Computed values

crystal; symmetry; theory; remark; result
alpha-stannous sulfide; Pnma, no. 62; r2SCAN + SOC; The undoped crystal's own electrons and holes change the coefficient by 10 μV/K or more up to 10¹⁸ per cm³ at 600 K and up to 10¹⁹ at 900 K, and the second set's often at heavier doping and lower temperature too. Those values hang on the gap, and on giving electrons and holes the same relaxation time. r2SCAN usually makes a gap too narrow. HSE06 gives these bands a gap of 0.66 eV; "intrinsic Seebeck coefficient along the c axis at 300 K -669 μV/K; intrinsic Seebeck coefficient along the c axis at 600 K -432 μV/K; intrinsic Seebeck coefficient along the c axis at 900 K -348 μV/K"
In₈As₇P; F4̄3m, no. 216; HSE06 + SOC; -; "intrinsic Seebeck coefficient at 300 K -644 μV/K; intrinsic Seebeck coefficient at 600 K -310 μV/K; intrinsic Seebeck coefficient at 900 K -201 μV/K"
LaIrSi-type BaPtAs; -; HSE06 + SOC; -; "intrinsic Seebeck coefficient at 300 K 21 μV/K; intrinsic Seebeck coefficient at 600 K 13 μV/K; intrinsic Seebeck coefficient at 900 K -4 μV/K"
Ru₂As₃P; Pm, no. 6; r2SCAN + SOC; The undoped crystal's own electrons and holes change the coefficient by 10 μV/K or more up to 10¹⁸ per cm³ at 600 K and up to 10²⁰ at 900 K, and the second set's often at heavier doping and lower temperature too. Those values hang on the gap, and on giving electrons and holes the same relaxation time. r2SCAN usually makes a gap too narrow. HSE06 gives these bands a gap of 0.84 eV; "Seebeck coeff. (intrinsic, 3rd most conductive direction, 300 K) 234 μV/K; Seebeck coeff. (intrinsic, 3rd most conductive direction, 600 K) 144 μV/K; Seebeck coeff. (intrinsic, 3rd most conductive direction, 900 K) 120 μV/K"
Cu₂AlBSe₄; I4̄, no. 82; r2SCAN + SOC; -; intrinsic Seebeck coefficient at 900 K -616 μV/K
Cu₃VTe₂S₂; Cmm2, no. 35; r2SCAN + SOC; The undoped crystal's own electrons and holes change the coefficient by 10 μV/K or more up to 10¹⁸ per cm³ at 600 K and up to 10¹⁹ at 900 K, and the second set's often at heavier doping and lower temperature too. Those values hang on the gap, and on giving electrons and holes the same relaxation time. r2SCAN usually makes a gap too narrow; "thermopower S (undoped, a direction, 600 K) 383 μV/K; thermopower S (undoped, a direction, 900 K) 288 μV/K; Sb (undoped, 600 K) 397 μV/K; Sb (undoped, 900 K) 337 μV/K; intrinsic Seebeck coefficient along the c axis at 600 K 361 μV/K; intrinsic Seebeck coefficient along the c axis at 900 K 267 μV/K"
eta-Ta₂N₃; -; r2SCAN + SOC; The undoped crystal's own electrons and holes change the coefficient by 10 μV/K or more up to 10²¹ per cm³ at 300 K, up to 10²¹ at 600 K and up to 10²¹ at 900 K, and the second set's often at heavier doping and lower temperature too. Those values hang on the overlap, and on giving electrons and holes the same relaxation time. r2SCAN can close a real gap. HSE06 gives these bands no gap; "intrinsic Seebeck coefficient along the c axis at 300 K 14 μV/K; intrinsic Seebeck coefficient along the c axis at 600 K 34 μV/K; intrinsic Seebeck coefficient along the c axis at 900 K 53 μV/K"
Hf₂ZrPt₄Sb₄; I4̄2m, no. 121; r2SCAN + SOC; The undoped crystal's own electrons and holes change the coefficient by 10 μV/K or more up to 10¹⁸ per cm³ at 900 K, and the second set's often at heavier doping and lower temperature too. Those values hang on the gap, and on giving electrons and holes the same relaxation time. HSE06 gives these bands a gap of 1.33 eV; "thermopower S (undoped, a direction, 600 K) 134 μV/K; thermopower S (undoped, a direction, 900 K) 50 μV/K; intrinsic Seebeck coefficient along the c axis at 600 K -26 μV/K; intrinsic Seebeck coefficient along the c axis at 900 K -53 μV/K"
Ge₂Se₃S; Cm, no. 8; r2SCAN + SOC; -; "thermopower S (undoped, best-conducting direction, 900 K) -624 μV/K; thermoelectric power of the undoped crystal along its second-best conducting axis at 900 K -432 μV/K; Seebeck coeff. (intrinsic, 3rd most conductive direction, 900 K) -385 μV/K"
TiAsTe; Immm, no. 71; HSE06 + SOC; -; "intrinsic Seebeck coefficient at 300 K 12 μV/K; intrinsic Seebeck coefficient at 600 K 13 μV/K; intrinsic Seebeck coefficient at 900 K 4 μV/K"
SnTeSe₄; C2/m, no. 12; HSE06 + SOC; -; "intrinsic Seebeck coefficient at 300 K -116 μV/K; intrinsic Seebeck coefficient at 600 K -91 μV/K; intrinsic Seebeck coefficient at 900 K -79 μV/K"
SrAgAs; P6₃/mmc, no. 194; r2SCAN + SOC; The undoped crystal's own electrons and holes change the coefficient by 10 μV/K or more up to 10¹⁸ per cm³ at 300 K, up to 10¹⁹ at 600 K and up to 10¹⁹ at 900 K, and the second set's often at heavier doping and lower temperature too. Those values, of which some even have their sign reversed, hang on the gap, and on giving electrons and holes the same relaxation time. r2SCAN usually makes a gap too narrow. HSE06 gives these bands a gap of 0.32 eV; "thermopower S (undoped, a direction, 300 K) -118 μV/K; thermopower S (undoped, a direction, 600 K) -75 μV/K; thermopower S (undoped, a direction, 900 K) -42 μV/K; intrinsic Seebeck coefficient along the c axis at 300 K -79 μV/K; intrinsic Seebeck coefficient along the c axis at 600 K -41 μV/K"
SnO (tin(II) oxide); Cmce, no. 64; r2SCAN + SOC; -; intrinsic Seebeck coefficient at 900 K -503 μV/K
La2AuP2O; C2/m; r2SCAN + SOC; The undoped crystal's own electrons and holes change the coefficient by 10 μV/K or more up to 10¹⁹ per cm³ at 300 K, up to 10²⁰ at 600 K and up to 10²⁰ at 900 K, and the second set's often at heavier doping and lower temperature too. Those values, of which some even have their sign reversed, hang on the gap, and on giving electrons and holes the same relaxation time. r2SCAN usually makes a gap too narrow. HSE06 gives these bands a gap of 0.18 eV; "Seebeck coeff. (intrinsic, 3rd most conductive direction, 300 K) -182 μV/K; Seebeck coeff. (intrinsic, 3rd most conductive direction, 600 K) -203 μV/K; Seebeck coeff. (intrinsic, 3rd most conductive direction, 900 K) -216 μV/K"
Ba2Ca2Bi2Se; I4/mmm; r2SCAN + SOC; The undoped crystal's own electrons and holes change the coefficient by 10 μV/K or more up to 10¹⁸ per cm³ at 600 K and up to 10¹⁹ at 900 K, and the second set's often at heavier doping and lower temperature too. Those values hang on the gap, and on giving electrons and holes the same relaxation time. r2SCAN usually makes a gap too narrow. HSE06 gives these bands a gap of 0.45 eV; "intrinsic Seebeck coefficient at 300 K 52 μV/K; intrinsic Seebeck coefficient at 600 K 20 μV/K; intrinsic Seebeck coefficient at 900 K 13 μV/K"
GaAlTe3; Cc; HSE06 + SOC; -; "intrinsic Seebeck coefficient at 600 K -363 μV/K; intrinsic Seebeck coefficient at 900 K -303 μV/K"
AgHgSBr; Pmma, no. 51; r2SCAN + SOC; -; intrinsic Seebeck coefficient at 900 K -734 μV/K
HgAl₂Te₄; I4̄, no. 82; HSE06 + SOC; -; "thermopower S (undoped, a direction, 900 K) -577 μV/K; intrinsic Seebeck coefficient along the c axis at 900 K -278 μV/K"
Zn₂Si₂As₃P; C2, no. 5; r2SCAN + SOC; -; "thermopower S (undoped, best-conducting direction, 900 K) -2 μV/K; thermoelectric power of the undoped crystal along its second-best conducting axis at 900 K -107 μV/K; Seebeck coeff. (intrinsic, 3rd most conductive direction, 900 K) -82 μV/K"